DFT results

| crystal | symmetry | method | remark | result |
|---|---|---|---|---|
| trigonal Cd4SeTe3 | P3m1 | PET-OMat-S (machine-learned potential) | - | volume of the conventional unit cell (8 atoms) 277.6 Å³; volume per atom 34.70 Å³ |
| L10 CoPt | P4/mmm | LDA | - | conventional cell volume (Z = 1) 25.15 Å³; volume per atom 12.58 Å³ |
| tetragonal IrTa2Ge2 | P4/mbm | MACE-MPA-0 (machine-learned potential) | - | cell volume 162.1 Å³; number of formula units Z 2 |
| tetragonal InCuZnMgS4 | I-4 | PET-OMat-S (machine-learned potential) | - | cell volume 346.3 Å³; number of atoms in the cell 16 |
| tetragonal Nb2Ti2ZrN5 | I4mm | PET-OMAD-S (machine-learned potential) | - | volume of the conventional unit cell (20 atoms) 207.2 Å³ |
| orthorhombic MgSc2 | Cmcm | SevenNet-l3i5 (machine-learned potential) | - | cell volume (12 atoms) 286.6 Å³ |
| MoPd4 | R-3m | HSE06 | - | volume of the conventional unit cell (hexagonal axes) 223.6 Å³; number of atoms in the cell 15 |
| orthorhombic MgBaS2 | Pnma | PET-OMAD-S (machine-learned potential) | - | conventional cell volume (16 atoms) 407.1 Å³ |
| tetragonal Pd6FeW | P4/mmm | r2SCAN | - | volume of the unit cell 117.4 Å³; number of formula units Z 1 |
| Y2CSe | R-3m | HSE06 | - | cell volume V (hexagonal axes, Z = 3) 240.6 Å³ |
| tetragonal CaPd5Se | P4/mmm | MACE-MPA-0 (machine-learned potential) | - | unit cell volume (7 atoms) 124.0 Å³ |
| cubic RhRbCs2F6 | Fm-3m | r2SCAN | - | unit cell volume 791.6 Å³; number of atoms in the cell 40; volume per atom 19.79 Å³ |
| Ga2AlPAs2 | Imm2 | GFN1-xTB (tight binding) | - | cell volume (Z = 2) 272.9 Å³; volume per atom 22.74 Å³ |
| tetragonal AuPdCs2Br6 | I4/mmm | r²SCAN+rVV10 | - | unit cell volume (20 atoms) 604.4 Å³; volume per atom 30.22 Å³ |
| tetragonal TeMoO6 | P4mm | PBE | - | unit cell volume 112.1 Å³; number of atoms in the cell 8 |
| cristobalite-type BAsO4 | - | rSCAN | - | volume of the unit cell (12 atoms) 137.3 Å³; volume per atom 11.44 Å³ |
| tetragonal ThOTe | P4/nmm | revPBE | it relaxed far from the starting structure | unit-cell volume 202.0 Å³; number of formula units Z 2 |
| CsSm(CO3)2 | C2/c | r2SCAN | - | conventional cell volume (Z = 4) 593.2 Å³ |
| Ni3CuAuAg3Sn4 | P2/m | PBE | - | cell volume V 215.7 Å³; number of formula units Z 1; volume per atom 17.97 Å³ |
| orthorhombic Ga5AlAg2Ca2 | Amm2 | PBEsol | - | volume of the conventional unit cell 396.4 Å³; number of formula units Z 2; volume per atom 19.82 Å³ |
| rhombohedral Cu2Ni2Co | R3m | PET-OMat-S (machine-learned potential) | - | cell volume (hexagonal axes, 15 atoms) 167.2 Å³; volume per atom 11.14 Å³ |
| hexagonal AlIr | P6_3/mmc | PET-OMat-S (machine-learned potential) | - | cell volume 63.95 Å³; number of formula units Z 2; volume per atom 15.99 Å³ |
| PrFe3Ni6As5 | Ama2 | PBE | - | unit cell volume 865.8 Å³; number of formula units Z 4 |
| rhombohedral La2O3 | R-3 | PBEsol | - | conventional cell volume (hexagonal axes) 554.8 Å³; number of formula units Z 6 |
| orthorhombic W19KN30 | Amm2 | r2SCAN | - | unit-cell volume 1178 Å³; number of formula units Z 2 |
| triclinic Be4Si2BPN8 | P1 | r2SCAN | - | unit-cell volume 125.0 Å³; number of atoms in the cell 16 |
| rhombohedral Ni3Co | R-3m | PBEsol | - | unit cell volume (hexagonal axes, 12 atoms) 124.6 Å³ |
| cubic Li2NaAs | Fm-3m | vdW-DF-cx | - | volume of the unit cell 272.0 Å³; number of formula units Z 4 |
| monoclinic Co6FeGe3 | P2_1/m | r2SCAN | - | cell volume 234.4 Å³; number of formula units Z 2; volume per atom 11.72 Å³ |
| monoclinic VNbTaN3 | Cm | PET-OMAD-S (machine-learned potential) | - | unit cell volume (Z = 2) 119.6 Å³ |
| monoclinic VHfO4 | P2_1/c | SevenNet-l3i5 (machine-learned potential) | - | volume of the unit cell 138.1 Å³; number of formula units Z 2; volume per atom 11.51 Å³ |
| monoclinic PdNi2Co4Fe | Pm | EAM (force field) | - | unit cell volume 93.60 Å³; number of atoms in the cell 8 |